Calculated properties

Within PET-MAD-S 1.6 (machine-learned potential), KPH2 (Imm2) is found to have a conventional cell volume (Z = 2) of 161.9 Å³.

Within optB88-vdW, Nb2CSe2 (P-3m1) is found to have a conventional cell volume of 88.72 Å³, a number of formula units Z of 1 and a volume per atom of 17.74 Å³.

MoHfN2 (P4/mmm) was studied in PET-OMat-S (machine-learned potential), where its conventional cell volume equals 131.6 Å³, its number of formula units Z equals 3 and its volume per atom equals 10.97 Å³.

Within r²SCAN, CaIrInGa2Al (Pmma) is found to have a conventional cell volume of 232.5 Å³ and a number of formula units Z of 2.

PbRh (P6/mmm) was studied in GGA-PBE, where its conventional cell volume (6 atoms) equals 129.5 Å³.

Within SG4, BaMg2Sb2 (I4/mmm) is found to have a conventional cell volume of 295.9 Å³ and a number of formula units Z of 2.

Within GGA-PBEsol, CuPb2O2ClBr (I4mm) is found to have a conventional cell volume (14 atoms) of 261.2 Å³.

AgCa8Sr23O32 (P4/mmm) was studied in r²SCAN, where its conventional cell volume equals 1041 Å³ and its number of atoms in the cell equals 64.

Within GGA-PBEsol, SnK4SiO6 (P21/m) is found to have a conventional cell volume of 378.3 Å³ and a number of atoms in the cell of 24.

Within GGA-PBEsol, MoV2S8 (Cmm2) is found to have a conventional cell volume of 558.7 Å³ and a number of formula units Z of 2.

Ga2ZnIrBa (P4/mmm) was studied in r²SCAN, where its conventional cell volume equals 114.0 Å³ and its number of atoms in the cell equals 5.

Within GGA-PBE, Cr5S7Cl (R3m) is found to have a conventional cell volume (hexagonal axes) of 694.2 Å³ and a number of atoms in the cell of 39.

Within GGA-PBEsol, CdPbCs2Cl6 (P4/mmm) is found to have a conventional cell volume of 320.3 Å³ and a number of atoms in the cell of 10.

Within r²SCAN, MnCrZr (Imma) is found to have a conventional cell volume of 198.5 Å³, a number of atoms in the cell of 12 and a volume per atom of 16.54 Å³.

Within r²SCAN, NbTaZrSi6 (P2) is found to have a conventional cell volume (9 atoms) of 136.1 Å³.

Within r²SCAN, NaTaO2 (P63/mmc) is found to have a conventional cell volume of 86.60 Å³ and a number of formula units Z of 2.

FeRu2Si (Fm-3m) was studied in r²SCAN, where its conventional cell volume (16 atoms) equals 202.6 Å³.

Within DFT-LDA, CoSi (Pnma) is found to have a conventional cell volume (Z = 4) of 88.46 Å³.

TaVCuPtPd12 (Immm) was studied in GGA-PBEsol, where its conventional cell volume equals 460.5 Å³ and its number of atoms in the cell equals 32.

CrY8Sr3F32 (P1) was studied in r2SCAN0, where its conventional cell volume equals 571.6 Å³ and its number of formula units Z equals 1.

AgAu2Sb (Amm2) was studied in GGA-PBEsol, where its conventional cell volume equals 303.1 Å³ and its number of atoms in the cell equals 16.

La2Sb2AsTe (P4/nmm) was studied in r2SCAN+rVV10, where its conventional cell volume (Z = 2) equals 352.3 Å³ and its volume per atom equals 29.36 Å³.

Within r²SCAN, MgSc2O4 (R3m) is found to have a conventional cell volume (hexagonal axes, 21 atoms) of 255.0 Å³ and a volume per atom of 12.14 Å³.

Within r2SCAN+rVV10, TlBiF4 (P21/m) is found to have a conventional cell volume of 190.4 Å³ and a number of atoms in the cell of 12.

Si4GeC3 (P-43m) was studied in GGA-PBE, where its conventional cell volume equals 102.8 Å³ and its number of atoms in the cell equals 8.

ScYLi2I8 (C2/m) was studied in rVV10, where its conventional cell volume (Z = 2) equals 856.6 Å³.

Zr3LiN4 (Pm-3m) was studied in r²SCAN, where its conventional cell volume equals 91.60 Å³ and its number of atoms in the cell equals 8.

Y2Fe3 (Cmce) was studied in r²SCAN, where its conventional cell volume (20 atoms) equals 380.8 Å³.

Within GGA-PBEsol, Pb2SnTiO6 (P4mm) is found to have a conventional cell volume (Z = 1) of 130.3 Å³ and a volume per atom of 13.03 Å³.

Within PET-OMat-S (machine-learned potential), Ga2NP (P3m1) is found to have a conventional cell volume (Z = 1) of 64.50 Å³.

Within r²SCAN, In2BiSe (Fd-3m) is found to have a conventional cell volume of 1784 Å³ and a number of atoms in the cell of 64.

Within GGA-PBE, Al2Ga2ScN5 (C2/m) is found to have a conventional cell volume of 192.8 Å³ and a number of formula units Z of 2.